{"formula": "GeTaSi2C3Sn", "sg": "Cm, no. 8", "xc": "r²SCAN-L", "density of states within about 0.2 eV of the Fermi level [states/eV per atom]": 0.366}
{"formula": "ordered InP0.5Sb0.5", "sg": "P-4m2, no. 115", "case": "at 6 GPa", "xc": "HSEsol", "density of states within about 0.2 eV of the Fermi level [states/eV per atom]": 0.324, "mean Fermi velocity [10⁵ m/s]": 11.63}
{"formula": "RhVSb", "sg": "F-43m, no. 216", "case": "(110) surface plane, 4.2 Å film", "xc": "r²SCAN", "density of states within about 0.2 eV of the Fermi level [states/eV per atom]": 0.918, "spin polarisation near the Fermi level [%]": 32.74, "largest spin moment on one atom [μB]": 1.766}
{"formula": "InCoRhSc", "sg": "F-43m, no. 216", "case": "(110) surface plane, 8.8 Å film", "xc": "GGA-PBEsol", "density of states within about 0.2 eV of the Fermi level [states/eV per atom]": 0.726}